Computed values

N2Sn2Sr3 (space group P2_1/m) was studied in r²SCAN+rVV10, where its bare Drude plasma energy equals 2.67 eV, its lowest principal unscreened plasma frequency equals 0.46 eV, its lowest plasmon energy ħω_pl equals 11.41 eV, its solar absorptance of an opaque sample equals 65 %, its luminous transmittance of a 10 nm thick film equals 51 % and its width of the hyperbolic frequency range equals 1.03 eV.
Within r2SCAN, YScGa4 (space group Immm) is found to have a bare Drude plasma energy of 4.64 eV, a lowest principal unscreened plasma frequency of 3.91 eV, a lowest plasmon energy ħω_pl of 14.26 eV, a solar absorptance of an opaque sample of 49 %, a luminous transmittance of a 10 nm thick film of 27 % and a width of the hyperbolic frequency range of 0.00 eV.
Within r2SCAN, Pd6SbTi (space group P4/mmm) is found to have a bare Drude plasma energy of 3.10 eV, a lowest principal unscreened plasma frequency of 2.47 eV, a −ε1/ε2 at 633 nm of 0.15, a solar absorptance of an opaque sample of 37 %, a luminous transmittance of a 10 nm thick film of 14 % and a width of the hyperbolic frequency range of 0.00 eV.
In2Rh3Zr2 (space group R-3m) was studied in r2SCAN, where its bare Drude plasma energy equals 3.45 eV, its lowest principal unscreened plasma frequency equals 3.16 eV, its lowest plasmon energy ħω_pl equals 12.33 eV, its solar absorptance of an opaque sample equals 49 %, its luminous transmittance of a 10 nm thick film equals 28 % and its width of the hyperbolic frequency range equals 0.00 eV.